Simulation summary

When Ti5InGa4 (P4/mmm) is calculated with r²SCAN, the abs. cross section per particle volume (small sphere in water, 400–700 nm) is 15 μm²/μm³ and the abs. cross section per particle volume (small sphere in water, 700–1350 nm) is 6.2 μm²/μm³.

We ran r²SCAN on BiSn$_{5}$In$_{4}$ (P4/mmm) and found that its abs. cross section per particle volume (small sphere in water, 400–700 nm) is 5.0 μm²/μm³ and its abs. cross section per particle volume (small sphere in water, 700–1350 nm) is 1.2 μm²/μm³.

When Sb3Te2S2 (C2/m) is calculated with r²SCAN+rVV10, the abs. cross section per particle volume (small sphere in water, 400–700 nm) is 12 μm²/μm³ and the abs. cross section per particle volume (small sphere in water, 700–1350 nm) is 3.6 μm²/μm³.

When Bi$_{12}$Ir$_{4}$Ba (Im$\bar{3}$) is calculated with r²SCAN+rVV10, the abs. cross section per particle volume (small sphere in water, 400–700 nm) is 11 μm²/μm³ and the abs. cross section per particle volume (small sphere in water, 700–1350 nm) is 2.8 μm²/μm³.